Simulation summary

GaAl3O6(001) surface [P-1] by r2SCAN meta-GGA → H2O adsorption energy at a metal or metalloid cation site -0.76 eV, NH3 adsorption energy at a metal or metalloid cation site -1.00 eV, E_ads(H2O) − E_ads(NH3) on a metal or metalloid ion 0.24 eV